First-principles data

1. triclinic GaAsS3Se (P1): r2SCAN volume of the unit cell (Z = 1) 151.4 Å³
2. SrCoAl6 (P4/mmm): LDA volume of the unit cell (8 atoms) 145.5 Å³
3. orthorhombic PdCoSi2 (Pmc21): LDA volume of the unit cell (8 atoms) 101.3 Å³, volume per atom 12.67 Å³
4. orthorhombic Ga5Fe12V6Ge (Cmmm): r2SCAN volume of the unit cell 580.8 Å³, number of formula units Z 2